| Compound | Symmetry | System | Method | Remark | Result |
|---|---|---|---|---|---|
| MgV4O10 | P-1 | - | r2SCAN+U | - | mean Bader effective charge Q_B of Mg 1.77 e; mean Bader effective charge Q_B of V 2.27 e; mean Bader effective charge Q_B of O -1.09 e |
| SnIF | P21 | - | r2SCAN with the gap of HSE06, with independent particles | - | imaginary part of the film's refractive index at 248 nm 1.81; refractive index n of the film at 248 nm 2.92 |
| Na3SmTm2O6 | C2/m | - | r2SCAN | - | hole mass along the b-axis 2.9 m_e; hole effective mass along the a axis 2.9 m_e; effective mass of holes along c* 4.3 m_e |
| RbSrPuBr6 | P-31c | - | HSE06 | - | calculated electronic band gap 3.54 eV |
| Cmcm InPO4(011) on Fm-3m SrO(100) | - | - | r2SCAN+rVV10 | - | W_sep 0.929 J/m²; minimum interfacial distance 2.09 Å; interface dipole potential step ΔV 1.93 eV |
| Ru(0001) on a MgGa2O4(001) substrate | - | - | r2SCAN+rVV10 with HSE06 band edges | - | n-type Schottky barrier 1.45 eV |
| Hf2RhIn | P4/mmm | - | r2SCAN | - | unscreened plasma frequency 3.65 eV; √⟨v_F²⟩ 3.92 ×10⁵ m/s; ρ_0λ product 15.4 ×10⁻¹⁶ Ω m²; min. plasma freq. 3.58 eV; maximum plasma frequency 3.81 eV; ρ_0λ along the best axis 15.2 ×10⁻¹⁶ Ω m² |
| Cu2SeS | P-4m2 | - | r2SCAN | - | Fermi-level DOS projected onto Cu 3d orbitals (per eV per Cu atom) 0.60; Fermi-level DOS projected onto Se 4p orbitals (per eV per Se atom) 1.09; Fermi-level DOS projected onto S 3p orbitals (per eV per S atom) 0.85 |
| Ta5Co | Cmmm | - | HSE06 | - | cell volume per atom 17.0 Å3/atom |
| LuNi4B | P6/mmm | dilute Si solute | r2SCAN | it replaces Ni; with a chemical potential of -0.3 eV for the replaced atom | solution energy E_sol (elemental solute reference) -1.48 eV |
| MgGeF6 | R-3 | - | r2SCAN | - | net magnetic moment μ 0.00 Bohr magnetons per atom |
| AgPbBiF6 | P-31c | - | r2SCAN | - | electron effective mass m* 1.10 m_e |
| a-Ge25Si39S36 (at.%) | - | - | r2SCAN+rVV10 | a learned potential made the glass | high-frequency dielectric constant 10.2; static dielectric constant (electronic + ionic) 13.5 |
| ordered Mg0.2Zn0.8S | R3m | - | PBEsol | - | static dielectric constant κ 8.6 |
| SrZnBi2 | I4/mmm | - | r2SCAN + SOC | The undoped crystal's own electrons and holes change the coefficient by 10 μV/K or more up to 10²⁰ per cm³ at 300 K, up to 10²¹ at 600 K and up to 10²¹ at 900 K, and the second set's often at heavier doping and lower temperature too. Those values, of which some even have their sign reversed, hang on the overlap, and on giving electrons and holes the same relaxation time. r2SCAN can close a real gap. HSE06 gives these bands no gap | undoped Seebeck coefficient at room temperature -33 μV/K; undoped Seebeck coefficient at 600 K -46 μV/K; undoped Seebeck coefficient at 900 K -51 μV/K |
| Y2InGaC2O2 | P3m1 | superlattice with 1/1 periodicity | PBEsol | - | electron effective mass m* 0.66 m_e |
| LiNbS3 | R-3 | - | PBEsol | without LO-TO splitting | top zone-centre optical mode 396 cm^-1 |
| Cd2Zn3S3Se2 | R3m | - | r2SCAN+D3(BJ) | doubtful: it includes the strain energy of another functional's geometry | ΔE_f -0.85 eV atom⁻¹ |
| BaNb2N4 | Cc | - | r2SCAN | - | static dielectric constant κ 14.5 |
| YAuS2 | R-3m | V_Y center, in the growth limit that most favours this defect | r2SCAN+rVV10 with HSE06 band edges | further charges may be stable | ΔE_f(q = +3) with the Fermi energy at the VBM 2.98 eV; ΔE_f(q = +2) with the Fermi energy at the VBM 3.10 eV; ΔE_f(q = +1) with the Fermi energy at the VBM 2.45 eV; ΔE_f(q = 0) with the Fermi energy at the VBM 3.36 eV; ΔE_f(q = -1) with the Fermi energy at the VBM 4.29 eV; ΔE_f(q = -2) with the Fermi energy at the VBM 5.08 eV |
| Ca3Cu7Ga2 | R-3m | - | r2SCAN | - | Fermi-level DOS projected onto Ca 3d orbitals (per eV per Ca atom) 0.49; Fermi-level DOS projected onto Cu 3d orbitals (per eV per Cu atom) 0.092; Fermi-level DOS projected onto Ga 4s orbitals (per eV per Ga atom) 0.075; Fermi-level DOS projected onto Ga 4p orbitals (per eV per Ga atom) 0.38 |
| Na2Ni2TiS4 | C2/m | - | HSE06 | - | size of the largest magnetic moment inside any nickel atomic sphere 1.19 μB; size of the largest magnetic moment inside any titanium atomic sphere 0.63 μB; size of the largest magnetic moment inside any sulfur atomic sphere 0.12 μB |
| RbF(100) [Fm-3m]/LiO(10-10) [P63/mmc] | - | - | r2SCAN+rVV10 with HSE06 band edges | - | valence band offset of RbF with respect to LiO -2.65 eV; conduction band offset of RbF with respect to LiO 0.728 eV |
| BaMg2GeSi | I4mm | - | r2SCAN | - | unscreened plasma frequency 1.90 eV; √⟨v_F²⟩ 4.62 ×10⁵ m/s; ρ_0λ product 65.3 ×10⁻¹⁶ Ω m²; min. plasma freq. 1.77 eV; maximum plasma frequency 1.97 eV; ρ_0λ along the best axis 63.3 ×10⁻¹⁶ Ω m² |
| Sc2ZnSb4 | P-4m2 | - | PET-MAD-S 1.6 (machine-learned potential) | - | cell volume per atom 24.1 Å3/atom |
| Ba4Ga6O12S | I-43m | - | r2SCAN | - | electron polaron coupling constant α 3.31; binding energy of the electron polaron 120 meV; electron polaron mass 0.85 m_e; effective longitudinal optical phonon frequency 35 meV |
| MgAg3Au | Cmcm | - | r2SCAN | - | cell volume per atom 17.3 Å3/atom |
| In5GaS7 | P21/m | - | r2SCAN | - | conduction-band effective mass along b 0.29 m_e; conduction-band effective mass along the [10−1] axis 0.36 m_e; electron mass in a direction 26° away from the perpendicular to the b–c plane 0.61 m_e |
| NaSr2UF8 | I4/mmm | - | HSE06 | - | calculated electronic band gap 2.39 eV |
| BaSrB2O5 | P1 | - | PBEsol | - | static dielectric constant κ 8.5 |
| C4H10K2O12P4Zn2 | P-1 | - | r2SCAN+rVV10 | - | hole mass m_h at 18 degrees from [1−11] 7.3 m_e; hole mass m_h at 22 degrees from [011] 11 m_e; hole effective mass at 15° from the normal to the bc plane 25 m_e |
| MgO | Fm-3m | Sc on Mg's site next to Ti on Mg's site | r2SCAN | - | binding energy of the complex for (Sc_Mg-Ti_Mg)^{+3} formed from Sc_Mg^{+1} + Ti_Mg^{+2} (positive = bound) -0.90 eV; binding energy of the complex for (Sc_Mg-Ti_Mg)^{+2} formed from Sc_Mg^{+1} + Ti_Mg^{+1} (positive = bound) -0.38 eV; binding energy of the complex for (Sc_Mg-Ti_Mg)^{+1} formed from Sc_Mg^{+1} + Ti_Mg^{0} (positive = bound) 0.35 eV; binding energy of the complex for (Sc_Mg-Ti_Mg)^{0} formed from Sc_Mg^{0} + Ti_Mg^{0} (positive = bound) 1.19 eV |